Computed values

compound  symmetry  functional  unscreened intraband plasma energy [eV]  lowest unscreened intraband plasma energy over electric-field directions [eV]  lowest-energy plasmon [eV]  −ε′/ε″ (633 nm)  absorptance averaged over the solar spectrum in the opaque limit [%]  T_vis of a 10 nm film [%]
trigonal Zn7Ga2  No. 162  r2SCAN meta-GGA  9.74  8.53  12.79  2.9  11  17
hexagonal YCu3Al2  No. 191  r2SCAN meta-GGA  5.46  5.18  14.54  0.53  40  46